Compound, Symmetry, Functional, Cv (T = 50 K) [J/(mol K)], Cv (T = 100 K) [J/(mol K)], Cv (T = 200 K) [J/(mol K)], Cv (T = 298 K) [J/(mol K)], Cv (T = 600 K) [J/(mol K)], Cv (T = 1000 K) [J/(mol K)]
InAsS, P2_1/m, r2SCAN+rVV10, 26.1, 49.5, 66.3, 70.8, 73.8, 74.4
Ag5(PO4)Te, P4/nmm, r2SCAN, 102, 158, 204, 227, 256, 267
Mn2Sb2O7, Fd-3m, r2SCAN+U, 38, 97, 172, 210, 253, 266
ordered Hg0.2Cd0.8Se, R3m, r2SCAN+rVV10, 23.2, 38.0, 46.2, 48.2, 49.4, 49.8
Cr(SO4)F, C2/c, r2SCAN+U, 14.7, 44.1, 87.5, 113.4, 150.5, 164.5
Hg3BeSe4, I-42m, r2SCAN+rVV10, 88.8, 139.2, 174.4, 186.4, 196.0, 198.4
SrB4S7, Pmn2_1, r2SCAN, 34, 90, 172, 221, 274, 289
Gd3GaO6, Cmc2_1, r2SCAN, 37, 91, 165, 201, 235, 244
Sn2OF2, C2/m, r2SCAN+rVV10, 38.0, 70.5, 99.5, 111.0, 120.5, 123.0
LuBiCl6, C2, r2SCAN+rVV10, 80.0, 136.8, 178.4, 189.6, 196.8, 198.4
AgZnF5, P-1, r2SCAN, 38.5, 81.9, 128.8, 149.1, 167.3, 172.2
NiPdF6, R-3, r2SCAN+U, 24.0, 71.2, 132.0, 160.8, 188.0, 195.2
Cr4SnSe8, R-3m, r2SCAN, 110, 221, 291, 308, 320, 322
GaCrV3Se8, R3m, r2SCAN, 84, 199, 281, 303, 318, 322
Ba3MnS5, I4/mcm, r2SCAN+rVV10, 86.4, 150.3, 195.3, 209.7, 220.5, 223.2
InSbS, C2/m, r2SCAN+rVV10, 29.1, 50.1, 66.3, 70.8, 73.8, 74.4